First-principles data

PbPd₇ [Fm3̄m] | EAM (force field) | unit-cell volume (Z = 4) 523.8 Å³
Al₂As₃Ga₂P [Fmm2] | r2SCAN | unit-cell volume (32 atoms) 710.1 Å³